r²SCAN+rVV10 gives HfPbSe3Te (space group P3m1, no. 156) (+2.4% biaxial strain in the (0001) plane) a near-Fermi-level density of states (DOS, window half-width ≈ 0.2 eV) of 0.179 states/eV per atom, a strain energy per atom of 10.14 meV per atom and a mean in-plane stress (negative in compression) of 2.338 GPa.
rVV10 predicts that CoPt5Zn4 (space group P4/mmm) has a near-Fermi-level density of states (DOS, window half-width ≈ 0.2 eV) of 0.452 states/eV per atom, an electron spin polarization in an energy window around E_F of -40.59 %, a polycrystalline shear modulus in the Voigt-Reuss-Hill approximation of 64.23 GPa, an E_VRH of 171.5 GPa, an elastic tensor component C11 of 293.4 GPa and an elastic tensor component C12 of 90.49 GPa.
MS-PBEl gives Pt5Ag (110) (space group P4/mmm, no. 123) (3.9 Å film) a near-Fermi-level density of states (DOS, window half-width ≈ 0.2 eV) of 1.380 states/eV per atom.
PBEsol predicts that Zr2Ni7 (001) (space group C2/m, no. 12) (6.0 Å film) has a near-Fermi-level density of states (DOS, window half-width ≈ 0.2 eV) of 1.476 states/eV per atom.
SCAN predicts that Pt2S3Te (space group P3m1) has a near-Fermi-level density of states (DOS, window half-width ≈ 0.2 eV) of 0.105 states/eV per atom.
r²SCAN+rVV10 predicts that Zr3ReAl3Si2 (space group P-62m, no. 189) has a near-Fermi-level density of states (DOS, window half-width ≈ 0.2 eV) of 0.506 states/eV per atom.
PBEsol predicts that TiMnCoSn (space group F-43m, no. 216) (-1.5% biaxial strain in the (001) plane) has a near-Fermi-level density of states (DOS, window half-width ≈ 0.2 eV) of 0.290 states/eV per atom, a mean Fermi velocity ⟨v_F⟩ of 1.611 10⁵ m/s, a strain energy per atom of 7.010 meV per atom and a mean in-plane stress (negative in compression) of -5.566 GPa.
rSCAN predicts that Ta2AuAl (space group I4/mmm) has a near-Fermi-level density of states (DOS, window half-width ≈ 0.2 eV) of 0.506 states/eV per atom and a mean Fermi velocity ⟨v_F⟩ of 5.138 10⁵ m/s.
HSE06 predicts that Sc2InSe (space group R3m, no. 160) has a near-Fermi-level density of states (DOS, window half-width ≈ 0.2 eV) of 0.483 states/eV per atom and a mean Fermi velocity ⟨v_F⟩ of 4.246 10⁵ m/s.
PBEsol predicts that Ti2CuAl (space group Pmmm) (at 12 GPa) has a near-Fermi-level density of states (DOS, window half-width ≈ 0.2 eV) of 0.810 states/eV per atom.
PBEsol+D3 gives Cu6GaSb (space group Pmm2, no. 25) a near-Fermi-level density of states (DOS, window half-width ≈ 0.2 eV) of 0.270 states/eV per atom.
r2SCAN gives Cu2Al3 (space group P-3m1, no. 164) (+2.4% shear strain between [11-20] and [0001]) a near-Fermi-level density of states (DOS, window half-width ≈ 0.2 eV) of 0.215 states/eV per atom, a strain energy per atom of 1.807 meV per atom and a shear stress component of 1.543 GPa.
optB88-vdW predicts that NiSbTe (space group P3m1, no. 156) has a near-Fermi-level density of states (DOS, window half-width ≈ 0.2 eV) of 0.449 states/eV per atom and a mean Fermi velocity ⟨v_F⟩ of 6.949 10⁵ m/s.
MS2 predicts that Mo3Al (space group Cmcm, no. 63) (on the lattice of Ta3Al) (remark: doubtful: a control may not isolate what it is meant to, or may not be quite as described) has a near-Fermi-level density of states (DOS, window half-width ≈ 0.2 eV) of 0.578 states/eV per atom.
HISS gives FePt2Pd (space group Pmmm, no. 47) (on the lattice of FePt2Ni) a near-Fermi-level density of states (DOS, window half-width ≈ 0.2 eV) of 0.313 states/eV per atom, an electron spin polarization in an energy window around E_F of -17.72 % and a largest single-site spin moment (m_max) of 3.734 μB.
HSE06 predicts that the (110) surface of TiTaMoAl (space group P4mm) (6.9 Å film) has a near-Fermi-level density of states (DOS, window half-width ≈ 0.2 eV) of 0.597 states/eV per atom.
r2SCAN gives MnAl (space group P4/mmm, no. 123) (-0.75% uniaxial strain along [001]) a near-Fermi-level density of states (DOS, window half-width ≈ 0.2 eV) of 0.519 states/eV per atom, a mean Fermi velocity ⟨v_F⟩ of 5.121 10⁵ m/s, an electron spin polarization in an energy window around E_F of -46.57 %, a largest single-site spin moment (m_max) of 2.783 μB, a strain energy per atom of 0.119 meV per atom and a uniaxial tensile stress (negative in compression) of -0.589 GPa. Experimentally, unstrained MnAl (τ, P4/mmm) has an ordered moment of 1.94 μB (for Mn).
r2SCAN predicts that RbSnTe2 (space group I4/mcm, no. 140) (on the lattice of KSnTe2) has a near-Fermi-level density of states (DOS, window half-width ≈ 0.2 eV) of 0.298 states/eV per atom.
PBEsol gives Ru3RhAl4 (space group Cmmm, no. 65) a near-Fermi-level density of states (DOS, window half-width ≈ 0.2 eV) of 0.624 states/eV per atom.
r2SCAN predicts that Zr2AgZn6 (space group P6/mmm, no. 191) has a near-Fermi-level density of states (DOS, window half-width ≈ 0.2 eV) of 0.544 states/eV per atom.
SCAN+rVV10 gives V3NbCo2 (space group P4/mmm, no. 123) a near-Fermi-level density of states (DOS, window half-width ≈ 0.2 eV) of 0.935 states/eV per atom, an electron spin polarization in an energy window around E_F of 28.46 % and a largest single-site spin moment (m_max) of 1.444 μB.
r2SCAN gives GeSi5C2 (space group Pmm2) (+3.6% uniaxial strain along [100]) a near-Fermi-level density of states (DOS, window half-width ≈ 0.2 eV) of 0.042 states/eV per atom, a strain energy per atom of 13.15 meV per atom and a uniaxial tensile stress (negative in compression) of 7.614 GPa.
PBEsol predicts that BaAuInGa2 (space group Imm2, no. 44) has a near-Fermi-level density of states (DOS, window half-width ≈ 0.2 eV) of 0.403 states/eV per atom, a polycrystalline shear modulus in the Voigt-Reuss-Hill approximation of 27.57 GPa, an E_VRH of 71.76 GPa, a polarization-averaged intraband plasma energy of 5.163 eV, a ρ_0λ averaged over transport directions of 14.45 10⁻¹⁶ Ω m² and a Poisson's ratio from the Hill-averaged bulk and shear moduli of 0.302.
PBEsol gives Eu3TiPt4 (space group P4/mmm, no. 123) (remark: doubtful) a near-Fermi-level density of states (DOS, window half-width ≈ 0.2 eV) of 2.910 states/eV per atom.